Computed values

With r2SCAN+rVV10, we obtain for La4Ru2Cl (R-3m) a G of 15 GPa and an elastic modulus of 41 GPa.
With r2SCAN+U+rVV10, we obtain for monoclinic CoHfO6Y2 (No. 14) a G of 72 GPa and an elastic modulus of 188 GPa.
With r2SCAN meta-GGA, we obtain for orthorhombic Rh4VZn5 (No. 65) a G of 76 GPa and an elastic modulus of 198 GPa.
With r2SCAN+U, we obtain for FeMo2O4 (I41/amd) a G of 41 GPa and an elastic modulus of 113 GPa.
Calculations on monoclinic AuGa2Zn (No. 11) with r2SCAN meta-GGA yield a G of 23.5 GPa, an elastic modulus of 64.8 GPa, a transverse contraction ratio of 0.38, a crystallographic density Dx of 9.60 g/cm^3, a bulk modulus of elasticity of 89.1 GPa and an elastic anisotropy index Aᵁ of 4.6.
With r2SCAN+rVV10, we obtain for orthorhombic Cs3S2TaTe2 (No. 62) a G of 6 GPa and an elastic modulus of 17 GPa.
With r2SCAN meta-GGA, we obtain for GaS (Pnma) a G of 23 GPa and an elastic modulus of 53 GPa.
Calculations on rhombohedral Bi3O6Y (No. 148) with r2SCAN meta-GGA yield a G of 33 GPa and an elastic modulus of 82 GPa.
With r2SCAN meta-GGA, we obtain for zeta′-Ag2Ga a G of 27.7 GPa, an elastic modulus of 76.0 GPa, a transverse contraction ratio of 0.37, a crystallographic density Dx of 9.42 g/cm^3, a bulk modulus of elasticity of 97.4 GPa and an elastic anisotropy index Aᵁ of 0.38.
Calculations on TiGe (Pnma) with r2SCAN meta-GGA yield a G of 78 GPa and an elastic modulus of 198 GPa.
With r2SCAN+rVV10, we obtain for hexagonal BaBrHS (No. 186) a G of 6 GPa and an elastic modulus of 17 GPa.
With r2SCAN+U, we obtain for triclinic Fe10O11 (No. 2) a G of 65 GPa and an elastic modulus of 172 GPa.
Calculations on Sc3Pd4Si4 (Immm) with r2SCAN meta-GGA yield a G of 78.3 GPa, an elastic modulus of 199 GPa, a transverse contraction ratio of 0.27, a crystallographic density Dx of 6.28 g/cm^3, a bulk modulus of elasticity of 147 GPa and an elastic anisotropy index Aᵁ of 0.07.
Calculations on orthorhombic CaO6Pd3 (No. 65) with r2SCAN meta-GGA yield a G of 68.7 GPa, an elastic modulus of 184 GPa, a transverse contraction ratio of 0.34, a crystallographic density Dx of 6.50 g/cm^3, a bulk modulus of elasticity of 184 GPa and an elastic anisotropy index Aᵁ of 0.85.
Calculations on orthorhombic La2Sn3Zn3 (No. 47) with r2SCAN meta-GGA yield a G of 27.6 GPa, an elastic modulus of 71.1 GPa, a transverse contraction ratio of 0.29, a crystallographic density Dx of 7.00 g/cm^3, a bulk modulus of elasticity of 54.7 GPa and an elastic anisotropy index Aᵁ of 0.53.
With r2SCAN+U, we obtain for tetragonal CrFeMgO4 (No. 91) a G of 74.7 GPa, an elastic modulus of 197 GPa, a transverse contraction ratio of 0.32, a crystallographic density Dx of 4.39 g/cm^3, a bulk modulus of elasticity of 180 GPa and an elastic anisotropy index Aᵁ of 0.52.
With r2SCAN meta-GGA, we obtain for orthorhombic CoIr2 (No. 71) a G of 169 GPa and an elastic modulus of 428 GPa.
Calculations on tetragonal Ca2O4Ru (No. 139) with r2SCAN meta-GGA yield a G of 77.4 GPa, an elastic modulus of 200 GPa, a transverse contraction ratio of 0.29, a crystallographic density Dx of 4.62 g/cm^3, a bulk modulus of elasticity of 161 GPa and an elastic anisotropy index Aᵁ of 1.0.
Calculations on LaSc4In5 (P4/mmm) with r2SCAN meta-GGA yield a G of 23.2 GPa, an elastic modulus of 62.4 GPa, a transverse contraction ratio of 0.34, a crystallographic density Dx of 6.20 g/cm^3, a bulk modulus of elasticity of 65.9 GPa and an elastic anisotropy index Aᵁ of 13.
Calculations on orthorhombic CSbTa3 (No. 63) with r2SCAN meta-GGA yield a G of 76.7 GPa, an elastic modulus of 202 GPa, a transverse contraction ratio of 0.31, a crystallographic density Dx of 13.9 g/cm^3, a bulk modulus of elasticity of 168 GPa and an elastic anisotropy index Aᵁ of 1.0.
Calculations on corundum-type In2O3 with r2SCAN meta-GGA yield a G of 68 GPa and an elastic modulus of 182 GPa. In experiments on In2O3 (phase not stated), the Young's modulus is 160.03 GPa (film, 298 K, crystallised by plasma bombardment at -800 V bias, on glass, 30 nm indentation depth, nanoindentation).
With r2SCAN meta-GGA, we obtain for orthorhombic In2La8Y (No. 71) a G of 10.7 GPa, an elastic modulus of 29.0 GPa, a transverse contraction ratio of 0.35, a crystallographic density Dx of 6.13 g/cm^3, a bulk modulus of elasticity of 31.3 GPa and an elastic anisotropy index Aᵁ of 2.6.
With r2SCAN meta-GGA, we obtain for trigonal CaO6Ta2 (No. 162) a G of 55.4 GPa, an elastic modulus of 143 GPa, a transverse contraction ratio of 0.29, a crystallographic density Dx of 6.91 g/cm^3, a bulk modulus of elasticity of 97.8 GPa and an elastic anisotropy index Aᵁ of 1.2.
Calculations on orthorhombic Au2Pd3Zn (No. 65) with r2SCAN meta-GGA yield a G of 41.7 GPa, an elastic modulus of 115 GPa, a transverse contraction ratio of 0.38, a crystallographic density Dx of 13.9 g/cm^3, a bulk modulus of elasticity of 162 GPa and an elastic anisotropy index Aᵁ of 5.8.
With r2SCAN meta-GGA, we obtain for tetragonal Ag3GeSr (No. 129) a G of 22.3 GPa, an elastic modulus of 59.7 GPa, a transverse contraction ratio of 0.34, a crystallographic density Dx of 7.21 g/cm^3, a bulk modulus of elasticity of 61.3 GPa and an elastic anisotropy index Aᵁ of 0.53.
With r2SCAN+U, we obtain for beta-Cr2O7P2 a G of 46 GPa and an elastic modulus of 119 GPa.
Calculations on hexagonal AuSiY (No. 194) with r2SCAN meta-GGA yield a G of 52.3 GPa, an elastic modulus of 135 GPa, a transverse contraction ratio of 0.29, a crystallographic density Dx of 8.40 g/cm^3, a bulk modulus of elasticity of 100 GPa and an elastic anisotropy index Aᵁ of 0.49.
With r2SCAN meta-GGA, we obtain for tetragonal ordered GaSb0.5P0.5 (No. 122) a G of 44.9 GPa, an elastic modulus of 110 GPa, a transverse contraction ratio of 0.23, a crystallographic density Dx of 5.03 g/cm^3, a bulk modulus of elasticity of 68.1 GPa and an elastic anisotropy index Aᵁ of 0.41.
Calculations on anti-Ruddlesden–Popper As2Ca4O (No. 139) with r2SCAN meta-GGA yield a G of 46 GPa and an elastic modulus of 111 GPa.
With r2SCAN meta-GGA, we obtain for Ba4MgSb3O12 (Im-3m) a G of 88 GPa and an elastic modulus of 217 GPa.
Calculations on monoclinic B2Mg3Rh4 (No. 10) with r2SCAN meta-GGA yield a G of 66.4 GPa, an elastic modulus of 172 GPa, a transverse contraction ratio of 0.29, a crystallographic density Dx of 7.19 g/cm^3, a bulk modulus of elasticity of 136 GPa and an elastic anisotropy index Aᵁ of 0.86.
With r2SCAN meta-GGA, we obtain for trigonal Ga7Y2 (No. 164) a G of 32 GPa and an elastic modulus of 86 GPa.